Formula, Space group, Functional, Energy above hull [meV/atom], Cohesive energy [eV/atom], States at Fermi level [per eV per atom], Unenhanced Sommerfeld coefficient [mJ/(mol K²)], Density [g/cm³]
Co4La8Sr, I4/m, r²SCAN, 86, 3.98, 0.87, 26.8, 5.75
ZnAg14Cu, Amm2, r²SCAN, 37, 2.82, 0.29, 10.9, 10.15